Within r²SCAN-L, Ir<sub>2</sub>Si in No. 225 is found to have a cell volume V of 180.0 Å³ and a number of formula units Z of 4.
Ni<sub>5</sub>PdGe<sub>3</sub> in No. 38 was studied in DFT-HSE06 (remark: doubtful: it relaxed to a cell whose proportions differ from the given one's by over 8%), where its cell volume V equals 221.8 Å³, its number of formula units Z equals 2 and its volume per atom equals 12.32 Å³.
HgZnSeTe in Pmn21 was studied in PET-OMAD-S (machine-learned potential), where its cell volume V equals 223.2 Å³ and its number of atoms in the cell equals 8.
Sn<sub>4</sub>Cd<sub>2</sub>Te<sub>3</sub>S<sub>3</sub> in No. 38 was studied in DFT-HSE06, where its cell volume V (24 atoms) equals 660.4 Å³.
Within r²SCAN+rVV10, C<sub>8</sub>H<sub>7</sub>F<sub>3</sub>O in No. 19 is found to have a cell volume V of 742.5 Å³ and a number of atoms in the cell of 76.
ReHfSe<sub>4</sub> in No. 65 was studied in rMS-RPBEl, where its cell volume V (Z = 2) equals 283.7 Å³.
CdHgZn<sub>3</sub>Te<sub>5</sub> in No. 44 was studied in Stillinger-Weber (force field), where its cell volume V equals 609.2 Å³ and its number of formula units Z equals 2.
Within DFT-r2SCAN, CaSnO3 in Pnma is found to have a cell volume V of 247.4 Å³ and a number of atoms in the cell of 20.
Within DFT-r2SCAN, Eu(SeO<sub>3</sub>)Br in No. 62 is found to have a cell volume V of 487.4 Å³ and a number of formula units Z of 4.
Within DFT-r2SCAN, CsCaBr<sub>3</sub> in No. 194 is found to have a cell volume V (10 atoms) of 379.8 Å³.
Within DFT-r2SCAN, Zn<sub>4</sub>CO in No. 160 is found to have a cell volume V (hexagonal axes) of 269.6 Å³ and a number of atoms in the cell of 18.
Within r²SCAN+rVV10, CsInBr<sub>2</sub>Cl in No. 139 is found to have a cell volume V (20 atoms) of 709.4 Å³ and a volume per atom of 35.47 Å³.
AgBiSnTe3 in P21/m was studied in r²SCAN+rVV10, where its cell volume V (Z = 2) equals 369.6 Å³ and its volume per atom equals 30.80 Å³.
Within MACE-MPA-0 (machine-learned potential), Hf<sub>4</sub>NbN<sub>4</sub> in No. 87 is found to have a cell volume V (18 atoms) of 228.2 Å³ and a volume per atom of 12.68 Å³.
TaNb<sub>3</sub>As<sub>4</sub> in No. 5 was studied in PET-OMAD-S (machine-learned potential), where its cell volume V equals 274.8 Å³ and its number of formula units Z equals 2.
Cd<sub>5</sub>ZnTe<sub>6</sub> in No. 157 was studied in MACE-MPA-0 (machine-learned potential), where its cell volume V (12 atoms) equals 426.4 Å³ and its volume per atom equals 35.53 Å³.
Within DFT-PBEsol, Cs2IrOCl5 in Cmcm is found to have a cell volume V of 996.9 Å³ and a number of atoms in the cell of 36.
Within DFT-r2SCAN, Zr6Co4AgAu in I4/mmm is found to have a cell volume V of 412.0 Å³ and a number of atoms in the cell of 24.
Within vdW-DF3-opt2, CdInAlSe3Te in P1 is found to have a cell volume V of 200.5 Å³ and a number of atoms in the cell of 7.
Within DFT-r2SCAN, Y<sub>3</sub>AsS<sub>2</sub> in No. 164 is found to have a cell volume V (Z = 1) of 133.8 Å³ and a volume per atom of 22.30 Å³.
Within DFT-PBEsol, TaAu<sub>5</sub> in No. 123 is found to have a cell volume V of 102.1 Å³ and a number of atoms in the cell of 6.
PbMoSe<sub>3</sub>Te in No. 6 was studied in r²SCAN+rVV10, where its cell volume V (Z = 1) equals 157.3 Å³ and its volume per atom equals 26.22 Å³.
Within DFT-PBEsol, CaCe<sub>2</sub>O<sub>4</sub> in No. 227 is found to have a cell volume V (Z = 8) of 962.8 Å³ and a volume per atom of 17.19 Å³.
Cu<sub>2</sub>InGaO<sub>4</sub> in No. 164 was studied in SevenNet-l3i5 (machine-learned potential), where its cell volume V (8 atoms) equals 101.9 Å³.